First-principles data

Calculations on Li2ZnCl4 (space group Fd-3m) with PBE+D3 yield a unit cell volume of 1093 Å³ and a number of atoms in the cell of 56.

Calculations on Zr4PtC2 (space group Cmcm, No. 63) with DFT (r2SCAN) yield a volume of the conventional unit cell of 461.2 Å³ and a number of formula units Z of 4.

Calculations on KVF3 (space group R-3m) with r2SCAN+U yield a unit cell volume (hexagonal axes, Z = 15) of 1092 Å³.

With r2SCAN+rVV10, we obtain for NaTl2PbBr5 (space group Cmc21, No. 36) a unit cell volume (36 atoms) of 1174 Å³.

Calculations on PbCu2(TeO3)2Cl2 (space group P21, No. 4) with r2SCAN+U yield a unit cell volume of 438.9 Å³, a number of formula units Z of 2 and a volume per atom of 16.88 Å³.

With MACE-MPA-0 (machine-learned potential), we obtain for Ga2GeN (space group P63/mmc, No. 194) a unit cell volume (8 atoms) of 118.5 Å³.

With DFT (r2SCAN), we obtain for Ca3Cu2Hg2P4 (space group P-3m1) a unit-cell volume (Z = 1) of 223.6 Å³.

With DFT (r2SCAN), we obtain for La6Al2SiS14 (space group P3, No. 143) a cell volume (Z = 1) of 540.3 Å³.

Calculations on Er2CdS4 spinel with HSE06+D3 yield a unit-cell volume of 1339 Å³ and a number of formula units Z of 8.

With hybrid DFT (HSE06), we obtain for tetragonal YOF (space group P4/nmm) a volume of the conventional unit cell of 80.04 Å³ and a number of formula units Z of 2.

With optB88-vdW, we obtain for HSF (space group P212121) (remark: doubtful: it relaxed to a cell whose proportions differ from the given one's by over 8%) a cell volume V of 141.6 Å³ and a number of atoms in the cell of 12.

With r2SCANh, we obtain for Sn15SiS32 (space group R-3m) a volume of the conventional unit cell (hexagonal axes) of 3335 Å³ and a number of formula units Z of 3.

Calculations on YCuOS (space group R-3m, No. 166) with hybrid DFT (HSE06) yield a cell volume (hexagonal axes, Z = 6) of 371.1 Å³.

Calculations on C14H18HgI2N2 (space group P-1) with r2SCAN+rVV10 yield a cell volume V (Z = 2) of 863.6 Å³.

With DFT (r2SCAN), we obtain for Nb3Au (space group Pm-3n) a conventional cell volume of 142.1 Å³, a number of atoms in the cell of 8 and a volume per atom of 17.76 Å³.

With DFT (PBE), we obtain for RuNi2Si6 (space group P-3m1) a unit-cell volume of 126.5 Å³ and a number of atoms in the cell of 9.

With hybrid DFT (HSE06), we obtain for Li2CaTiO4 (space group I-42m) a volume of the unit cell of 179.2 Å³ and a number of formula units Z of 2.

With PBE+U, we obtain for Co3Sb4O6F6 (space group I-43m) a conventional cell volume of 569.6 Å³ and a number of formula units Z of 2.

With hybrid DFT (HSE06), we obtain for LiLu2NbO6 (space group Pnnm, No. 58) a unit cell volume of 256.6 Å³ and a number of atoms in the cell of 20.

With DFT (PBEsol), we obtain for antifluorite Mg2Ge (space group Fm-3m) a cell volume (Z = 4) of 257.2 Å³.

Calculations on Ag8PbMg16HgGa6S32 (space group P-42m, No. 111) with r2SCANh yield a cell volume of 1442 Å³ and a number of atoms in the cell of 64.

With SevenNet-l3i5 (machine-learned potential), we obtain for K2SbNbO6 (space group Pm, No. 6) a unit cell volume of 132.6 Å³ and a number of formula units Z of 1.

Calculations on Na2CdSiSeS3 (space group Cm, No. 8) with PET-OMAD-S (machine-learned potential) yield a unit cell volume of 336.4 Å³, a number of formula units Z of 2 and a volume per atom of 21.03 Å³.

Calculations on Nb4GaS8 (space group F-43m) with GFN1-xTB (tight binding) yield a conventional cell volume (Z = 4) of 915.2 Å³.